Within PBEsol, Sr2CaIn3Bi6 (C2/m) (+3% shear strain between [001] and [010]) is found to have a density of states within about 0.4 eV of the Fermi energy of 0.459 states/eV per atom, a strain energy E_s of 1.417 meV atom⁻¹ and a shear stress τ of 0.471 GPa.

Within LDA, hexagonal intermetallic Zr6NiIn2 (P-62m) is found to have a density of states within about 0.4 eV of the Fermi energy of 1.202 states/eV per atom.

Within HSE06, tetragonal intermetallic La4Ag3Sn (I4/mmm) is found to have a density of states within about 0.4 eV of the Fermi energy of 0.818 states/eV per atom.

Within r2SCAN+SOC, tetragonal Sc4SiS3 (I4/mmm) is found to have a density of states within about 0.4 eV of the Fermi energy of 0.364 states/eV per atom.

Within HSE06, a neutral Pt-on-Ni antisite (site 4 of 4) in Mn2PtNi9 (Cmmm) (24-atom cell) is found to have a density of states within about 0.4 eV of the Fermi energy of 0.285 states/eV per atom, an electron spin polarization in an energy window around E_F of -27.26 %, a total spin moment m_s of the cell of 31.62 μB and a largest single-site spin moment (m_max) of 3.944 μB.

Within mBEEF, orthorhombic La2Fe4RhB4 (lanthanum iron rhodium boride) (Fmmm) is found to have a density of states within about 0.4 eV of the Fermi energy of 0.439 states/eV per atom, an electron spin polarization in an energy window around E_F of -26.29 % and a largest single-site spin moment (m_max) of 1.600 μB.

monoclinic HfTi5V2N4 (hafnium titanium vanadium nitride) (Pm) was studied in rVV10, where its density of states within about 0.4 eV of the Fermi energy equals 0.582 states/eV per atom.

Within rev-vdW-DF2, monoclinic Hf8Ni4As3P (Cm) (+1.5% isotropic strain within the (001) plane) is found to have a density of states within about 0.4 eV of the Fermi energy of 0.680 states/eV per atom.

Within LDA, alpha-Sn (Fd-3m) is found to have a density of states within about 0.4 eV of the Fermi energy of 0.082 states/eV per atom.

trigonal SnCd5Se5Te (P3m1) was studied in OFR2, where its density of states within about 0.4 eV of the Fermi energy equals 0.149 states/eV per atom.

V4Ir6AlIn (I4/mmm) was studied in SCAN, where its density of states within about 0.4 eV of the Fermi energy equals 0.791 states/eV per atom.

orthorhombic C2Cl4N3Bi (Cmcm) was studied in HLE17, where its density of states within about 0.4 eV of the Fermi energy equals 0.535 states/eV per atom.

Within PBEsol, trigonal GaB2P3 (P3m1) is found to have a density of states within about 0.4 eV of the Fermi energy of 0.086 states/eV per atom.

Neutral O at an interstitial site in cubic intermetallic Sc2FePt (Fm-3m) (32 atoms/cell) was studied in HSE06 (remark: doubtful: the cells may be in different spin or electronic states, so their differences needn't come from the stated change), where its density of states within about 0.4 eV of the Fermi energy equals 0.431 states/eV per atom and its total spin moment m_s of the cell equals 5.403 μB.

Within HSE06, monoclinic In4Al2NSb5 (Pm) is found to have a density of states within about 0.4 eV of the Fermi energy of 0.101 states/eV per atom.

Within PBEsol+SOC, Ag4Fe2Sn2Se7S (Pm) (at 2 GPa) is found to have a density of states within about 0.4 eV of the Fermi energy of 0.385 states/eV per atom, a largest single-site spin moment (m_max) of 3.124 μB and a maximum absolute site-resolved orbital moment m_orb of 0.110 μB.

tetragonal Hf2Ti2BiSb (hafnium titanium bismuth antimonide) (I4mm) was studied in HSE06, where its density of states within about 0.4 eV of the Fermi energy equals 0.479 states/eV per atom.

A neutral Rh-on-Te antisite defect (site 1 of 2) in monoclinic La4RhPtTe2 (lanthanum rhodium platinum telluride) (P2/m) (32 atoms/cell) was studied in r²SCAN, where its density of states within about 0.4 eV of the Fermi energy equals 0.605 states/eV per atom.

Within AM05, HfZrAl3 (C2) (4 + 4 superlattice) is found to have a density of states within about 0.4 eV of the Fermi energy of 0.547 states/eV per atom.

monoclinic TcPdO4 (technetium palladium oxide) (P2_1/c) (+1.5% isotropic strain within the (001) plane) was studied in LDA, where its density of states within about 0.4 eV of the Fermi energy equals 0.556 states/eV per atom.

A neutral Ag-on-Cu antisite defect in cubic intermetallic GdAgCu4 (F-43m) (24 atoms/cell) was studied in PBEsol, where its density of states within about 0.4 eV of the Fermi energy equals 0.493 states/eV per atom, its electron spin polarization in an energy window around E_F equals -11.06 %, its total spin moment m_s of the cell equals 28.77 μB and its largest single-site spin moment (m_max) equals 7.004 μB.

hexagonal intermetallic ScHf5 (P-62m) was studied in OFR2, where its density of states within about 0.4 eV of the Fermi energy equals 0.816 states/eV per atom.

Within HSE06, Ag substituting for Pt in PtPdSn4 (P4/mmm) (1 in 4) is found to have a density of states within about 0.4 eV of the Fermi energy of 0.320 states/eV per atom.

Within SG4, Ba5CaSr3Mg3 (Cmm2) is found to have a density of states within about 0.4 eV of the Fermi energy of 1.232 states/eV per atom and an enthalpy of mixing ΔH_mix from the P4/mmm end members Ba2SrMg and Ca2SrMg of 4.117 meV atom⁻¹.